First-principles data

Calculations on La3Al4Ge6 (space group P-3m1) with r2SCAN meta-GGA yield a unit cell volume of 297.1 Å³ and a number of atoms in the cell of 13. Calculations on HfZrTiNi2Pd2As4 (space group Pm) with r2SCAN meta-GGA yield a volume of the unit cell (11 atoms) of 183.7 Å³. Calculations on Sr2C3 (space group Pnnm) with GGA-PBEsol yield a unit cell volume (Z = 2) of 195.1 Å³. Calculations on the scandium aluminum nitride ScAl$_6$N$_7$ (space group P6$_3$) with r2SCAN meta-GGA yield a cell volume (28 atoms) of 304.9 Å³. With r2SCAN meta-GGA, we obtain for intermetallic Cs$_{12}$KAu$_4$ (space group Im-3) a unit-cell volume of 2675 Å³ and a number of atoms in the cell of 34. Calculations on La2PbHfO6 (space group R3) with LAK yield a unit cell volume (hexagonal axes) of 500.4 Å³, a number of formula units Z of 3 and a volume per atom of 16.68 Å³. With PET-OMat-S (machine-learned potential), we obtain for the hafnium vanadium tungsten carbide Hf$_3$VWC$_5$ (space group R3m) a volume of the unit cell (hexagonal axes) of 339.8 Å³ and a number of formula units Z of 3. With HSE06 hybrid DFT, we obtain for intermetallic Fe$_2$Pt (space group Fd-3m) (remark: doubtful) a conventional cell volume (Z = 8) of 318.1 Å³ and a volume per atom of 13.26 Å³. Calculations on Cd$_3$BeSe$_3$Te (space group P3m1) with r2SCAN meta-GGA yield a unit cell volume (Z = 1) of 218.7 Å³. Calculations on ZnIn$_2$GeN$_4$ (space group Pmn2$_1$) with r2SCAN meta-GGA yield a unit cell volume (16 atoms) of 213.9 Å³. With r2SCAN meta-GGA, we obtain for W2CoIr5 (space group Amm2) a volume of the conventional unit cell of 225.6 Å³ and a number of atoms in the cell of 16. Calculations on Si$_5$C (space group P3m1) with HSE06 hybrid DFT yield a unit cell volume of 99.97 Å³ and a number of formula units Z of 1. With r2SCAN meta-GGA, we obtain for Sr2ZnAl3 (space group Pmm2) a unit cell volume of 158.0 Å³, a number of formula units Z of 1 and a volume per atom of 26.34 Å³. With r2SCAN meta-GGA, we obtain for the lithium strontium palladium hydride LiSr$_2$PdH$_5$ (space group Pmmm) a unit-cell volume (9 atoms) of 112.5 Å³. Calculations on the strontium calcium titanium oxide SrCa$_2$Ti$_2$O$_7$ (space group Cmc2$_1$) with HSE06 hybrid DFT yield a unit cell volume (48 atoms) of 583.2 Å³. With rev-vdW-DF2, we obtain for Ti$_2$CTe$_2$ (space group I4/mmm) a unit cell volume (Z = 2) of 223.1 Å³. With r2SCAN meta-GGA, we obtain for HfTi5Ga6 (space group Immm) a cell volume (Z = 2) of 381.4 Å³. Calculations on CdPb$_3$TeSe$_3$ (space group Cm) with GGA-PBEsol (remark: doubtful) yield a cell volume V (Z = 2) of 474.4 Å³. With r2SCAN meta-GGA, we obtain for the calcium platinum zinc germanide Ca$_2$Pt$_4$ZnGe$_3$ (space group P-4m2) a conventional cell volume (10 atoms) of 186.0 Å³. Calculations on the titanium vanadium antimonide TiVSb (space group Pmmn) with r2SCAN meta-GGA yield a cell volume V (Z = 2) of 107.5 Å³. With r²SCAN+U, we obtain for Sr$_{11}$LaFe$_6$Mo$_6$O$_{36}$ (space group P1) a unit cell volume (60 atoms) of 743.4 Å³. Calculations on intermetallic YAuAgMg (space group F-43m) with HSE06 hybrid DFT yield a cell volume of 335.2 Å³, a number of atoms in the cell of 16 and a volume per atom of 20.95 Å³. With r2SCAN meta-GGA, we obtain for the calcium palladium gold arsenide Ca$_2$PdAuAs$_2$ (space group P-6m2) a unit cell volume (6 atoms) of 131.9 Å³. Calculations on C14 YOs2 (space group P63/mmc) with optB88-vdW yield a unit cell volume (Z = 4) of 216.2 Å³.